{"formula": "Ti₂AlB₆", "sg": "P6/mmm, No. 191", "xc": "DFT (r2SCAN)", "average Bader volume of Ti [Å^3]": 8.4, "average Bader volume of Al [Å^3]": 4.1, "average Bader volume of B [Å^3]": 9.3}